Computed values

With r2SCAN+U, we obtain for Rb4KNp3O12 in #139 a Rb-site V_zz of 3.56 ×10²¹ V/m², a (V_xx − V_yy)/V_zz at the Rb site of 0.01, an unsigned quadrupole coupling constant (QCC) of Rb of 11.5 MHz, a highest NQR transition frequency for Rb of 5.75 MHz, a K-site V_zz of 0.152 ×10²¹ V/m² and a (V_xx − V_yy)/V_zz at the K site of 0.00.
Calculations on MgZn3 in #194 with DFT-r2SCAN yield a width of the hyperbolic region of 0.00 eV and a mean imaginary part of the interband dielectric function from 800 to 2500 nm of 26.
With DFT-r2SCAN, we obtain for LaCmO2Cl2 in #99 a hull distance of 7 meV/atom, an energy of cohesion of 6.05 eV per atom, a crystallographic density D_x of 7.17 g/cm3, a total magnetic moment of 0.00 μB per formula unit and a ΔE_f with SOC of -3.368 eV per atom.
With r2SCAN+rVV10, we obtain for a monoclinic NbAs2(001)/rhombohedral SrCN2(01-12) stack (remark: this method failed a lab check: work of separation) an interfacial work of separation of 1.16 J m⁻².
With DFT-r2SCAN, we obtain for Mg4N2S in Cmcm a B/G of 1.71, a P-wave velocity V_P of 8.08 km s⁻¹, a transverse elastic wave velocity v_t of 4.63 km s⁻¹, an average sound speed v_avg of 5.15 km s⁻¹, a Debye temperature of 647 K and a minimum lattice thermal conductivity of 1.7 W m⁻¹ K⁻¹.
Calculations on wurtzite CdTe in P63mc with PET-OMat-S+D3(BJ) (machine-learned potential) yield a modulus of rigidity (Hill average) of 12.22 GPa, a VRH-averaged elastic modulus E of 33.31 GPa, a C11 of 57.71 GPa, a C12 of 35.40 GPa, a C13 of 27.59 GPa and a C33 of 68.20 GPa. When CdTe (F-43m) is measured, the shear modulus is 14.2 GPa. When CdTe (zincblende, F-43m) is measured, the Young's modulus is 37 GPa.
Calculations on AlVWO6 in #163 with r2SCAN+U yield an unsigned quadrupole coupling constant (QCC) of O of 2.04 MHz and a highest NQR transition frequency for O of 0.559 MHz.
With LDA (VWN), we obtain for NpRh2Ge2 in #139 (+1.5% equibiaxial strain in (110)) a magnetic moment per atom of 0.83 μ_B/atom.
With DFT-r2SCAN, we obtain for RuAl5 in #140 a L* value of 76, an a* (CIELAB colour) of -2, a color parameter b* of 2 and a CIE 1976 a,b chroma of 3.
With DFT-r2SCAN, we obtain for the (01-11) Sc9Mg3O2 surface in #164 a γ_surf of 1.28 J m⁻².
With DFT-r2SCAN, we obtain for W2Pd3Pt in #25 a V/N of 14.9 Å³ per atom.
With DFT-PBEsol, we obtain for HfPtIn in #189 a crystallographic density D_x of 14.39 g/cm3, a mean distance to the closest neighbouring atom of 2.760 Å, an a-axis length of 7.403 Å, a c-axis lattice parameter of 3.562 Å and an average distance from the Hf site to its 11 nearest neighbors of 3.014 Å.
Calculations on Ni3In2S2 in R-3m with DFT-r2SCAN yield a worst-axis ρ_0λ of 37.2 ×10⁻¹⁶ Ω m².
With DFT-HSE06, we obtain for CoGe3 in #142 a largest unsigned sphere-projected magnetic moment among cobalt sites of 1.31 μ_B.
Calculations on MnRhTaO6 in P42nm with r2SCAN+U yield a magnetic moment per atom of 0.00 μ_B/atom.
With DFT-r2SCAN, we obtain for HfTi3 in #194 a bulk modulus B of 114 GPa.
Calculations on Ba7CuFe6F34 in #12 with r2SCAN+U yield a hull distance of 0.0 meV/atom and a crystallographic density D_x of 4.58 g/cm3.
Calculations on BaGe7P12 in #148 with HSE06+SOC yield a Seebeck tensor component S_aa at 900 K without doping of 213 μV K⁻¹ and an intrinsic Seebeck coefficient along the c axis at 900 K of 37 μV K⁻¹.
With SCAN0, we obtain for In2Ga2AlP5 in #119 a calculated E_g of 3.07 eV.
Calculations on Na2CuSnCl6 in #146 (external pressure of 0.5 GPa) with DFT-r2SCAN yield a density of states N(E) averaged over approximately E_F ± 0.2 eV of 0.205 states/eV per atom.
With r2SCAN+U, we obtain for CaMoSbO6 in #15 an energy separation to the next valence band of the same spin of 0.00 eV.
Calculations on CdZnSe2 in #8 with r2SCAN+rVV10 and r2SCAN yield a single-crystal elastic constant C44 of 25.3 GPa, a single-crystal elastic constant C55 of 22.0 GPa, a single-crystal elastic constant C66 of 15.0 GPa, a single-crystal elastic constant C15 of 2.6 GPa, a single-crystal elastic constant C25 of 6.5 GPa and a single-crystal elastic constant C35 of -9.6 GPa.
With r2SCAN+rVV10, we obtain for the (11-20) Sn3GeTe4 surface in #160 (terminated by half a plane of Sn2Te2 over SnGeTe2, from the bulk band edges) an E_vac − E_CBM of 3.86 eV.
With DFT-r2SCAN, we obtain for Ta3Al2N in #213 a free-carrier plasma frequency of 1.98 eV, a r.m.s. Fermi speed of 2.84 ×10⁵ m/s and a ρ_0 × λ of 39.2 ×10⁻¹⁶ Ω m².
Calculations on F on O's site in Bi2P4O13 in C2/c (site 8f at 0.11 0.49 0.39) with r2SCAN with HSE06 band edges (remark: further charges may be stable) yield an E(-1/+1) - E_VBM of 4.12 eV and an E_CBM - E(-1/+1) of 2.21 eV.
With DFT-r2SCAN, we obtain for K2ReO4 in C2/m a V/N of 18.2 Å³ per atom.
Calculations on PdInF6 in #2 (T = 300 K) with DFT-r2SCAN yield a κ_L along a of 4.4 W m⁻¹ K⁻¹, a phonon thermal conductivity along b of 5.5 W m⁻¹ K⁻¹ and a phonon thermal conductivity parallel to c of 6.5 W m⁻¹ K⁻¹.
Calculations on BiHfZrO6 in #35 with DFT-r2SCAN yield a bulk modulus B of 186 GPa.
Calculations on 6H-Ba3GdRu2O9 with DFT-r2SCAN yield a hull distance of 0.0 meV/atom, an energy of cohesion of 5.71 eV per atom and a crystallographic density D_x of 6.83 g/cm3.
Calculations on C6H10N4O in #2 with r2SCAN+rVV10 yield a ΔH_f of -0.17 eV per atom.
With DFT-PBEsol, we obtain for the (001) cotunnite-type manganese difluoride surface (10.3 Å thick film) (remark: not the ground state; doubtful: the cells may differ in a second way, such as a distortion that only some of them made, so their differences needn't come from the stated change) an E_vac − E_CBM of 3.76 eV.
With r2SCAN+SOC, we obtain for CB electrons in LuRh3C in #221 (remark: The undoped crystal's own electrons and holes change the coefficient by 10 μV/K or more up to 10²¹ per cm³ at 300 K, up to 10²¹ at 600 K and up to 10²¹ at 900 K, and the second set's often at heavier doping and lower temperature too. Those values, of which some even have their sign reversed, hang on the overlap, and on giving electrons and holes the same relaxation time. r2SCAN can close a real gap. HSE06 gives these bands no gap) a thermopower at 600 K for a doping level of 1e+18 cm⁻³ of 1 μV K⁻¹, a thermopower at 600 K for a doping level of 1e+19 cm⁻³ of 0 μV K⁻¹, a thermopower at 600 K for a doping level of 1e+20 cm⁻³ of -6 μV K⁻¹ and a thermopower at 600 K for a doping level of 1e+21 cm⁻³ of -32 μV K⁻¹.